DFT results

| Crystal | Symmetry | Case | experiment | Theory | Remark | Result |
|---|---|---|---|---|---|---|
| Sr2Mg5In5 | Pmmm, No. 47 | - | - | DFT-r2SCAN | - | unscreened plasma energy of free electrons 4.82 eV; least unscreened plasma energy over polarisations 4.51 eV; lowest plasmon 10.51 eV; plasmonic quality −ε1/ε2 at 633 nm 0.75; sunlight absorbed by an opaque piece 28 %; daylight through a 10 nm film 24 % |
| D023 HfAl3 | I4/mmm | - | a = 3.89 Å (TiAl3 type (DO22), high-temperature form) | DFT-PBEsol | - | lattice constant a 3.966 Å; lattice constant c 17.043 Å |
| BaMgCO3F2 | P6_3/m, No. 176 | - | - | HSE06+BSE | - | binding energy of the lowest direct exciton 3.302 eV; refractive index at 589 nm with excitons 1.689 |
| Zn0.4375Cd0.5625Se/Zn0.125Cd0.25Mg0.625Se on InP(001) | - | - | - | HSE06 + spin-orbit coupling | - | electron barrier from the first layer into the second 0.535 eV; hole barrier from the first layer into the second 0.465 eV; theoretical first layer's gap 1.68 eV; theoretical second layer's gap 2.68 eV |
| FrCeAgS3 | Cmcm | - | - | r2SCAN+rVV10 | - | mean Bader basin volume (Fr) 40.5 Å³; mean Bader basin volume (Ag) 19.6 Å³; mean Bader basin volume (Ce) 18.5 Å³; mean Bader basin volume (S) 30.1 Å³ |
| La3Cu2Au3 | Cmcm, No. 63 | - | - | DFT-r2SCAN | - | absorption of a small sphere in water (400 to 700 nm) 26 μm²/μm³; absorption of a small sphere in water (700 to 1350 nm) 4.8 μm²/μm³ |
| SrAg2Ga | Pnma | - | - | DFT-r2SCAN | - | width of hyperbolic range 0.00 eV; mean interband ε2 from 800 to 2500 nm 38 |
| SrGa2B2O7 | Cmcm, No. 63 | - | - | r2SCAN shifted to the HSE06 gap | - | refractive index at 589 nm (along a) 1.73; refractive index at 589 nm (along b) 1.73; refractive index at 589 nm (along c) 1.67 |
| hexagonal NbGe2 (10-11) on top of orthorhombic ZrO2 (100) | - | - | - | r2SCAN+rVV10 | this method failed a lab check: work of separation | work of separation 1.18 J/m² |
| ZrPt5Al | P4/mmm, No. 123 | - | - | DFT-r2SCAN | - | field gradient Vzz (Zr) -2.39 ×10²¹ V/m²; field gradient's asymmetry (Zr) 0.00; quadrupole coupling size (Zr) 10.2 MHz; highest NQR line (Zr) 3.06 MHz; field gradient Vzz (Al) 0.19 ×10²¹ V/m²; field gradient's asymmetry (Al) 0.00 |
| Ba12Zn6In | Im-3, No. 204 | - | - | DFT-r2SCAN | - | nearest neighbours (Zn–Zn) 2.53 Å; nearest neighbours (Ba–Zn) 3.41 Å; nearest neighbours (Ba–In) 4.10 Å |
| YNi3Al9(10-10) slab | R32, No. 155 | outermost layer Al, subsurface Y2Ni6Al16 | - | DFT-r2SCAN | - | work function 4.4 eV |